First-principles data

[HSE06] Na3TaSe3S (space group Cm): mean electron mass = 0.98 electron masses
[r2SCAN+rVV10 with HSE06 band edges] GeS3Si (space group P2_1/c), Al dopant on a Si site, in the growth that favours it most (remark: further charges may be stable): formation energy with Fermi level in mid gap = 0.06 eV
[r2SCAN+rVV10] BaGeS4Sr (space group P2_1/m): energy of formation = -1.7 eV per atom
[HSE06] Cs2F6KNi (space group I4/mmm): electronic permittivity = 2.36, refractive index = 1.54, birefringence = 0.020, reflectance below the gap = 0.045, electronic polarisability = 13.2 Å³ per formula unit
[r²SCAN] Cl3FH2Rb2 (space group Fmm2): electrons per atom (filled shells, Rb 4p) = 6.0, band centre from the valence band top (filled shells, Rb 4p) = -8.75 eV, electrons per atom (filled shells, H 1s) = 0.4, band centre from the valence band top (filled shells, H 1s) = -5.45 eV, electrons per atom (filled shells, Cl 3p) = 5.6, band centre from the valence band top (filled shells, Cl 3p) = -1.05 eV
[r²SCAN] InNi2Pt9 (space group P4/mmm): energy of formation = -0.2 eV per atom
[HSE06] Sr2MnCrAsO3 (space group P4/nmm): theoretical least direct gap = 1.68 eV
[r2SCAN+SOC] PdRhV (space group Cmcm): orbital moments (spins along a, Pd) = 0.003 μB, orbital moments (spins along c, V) = -0.003 μB, orbital moments (spins along c, Pd) = 0.001 μB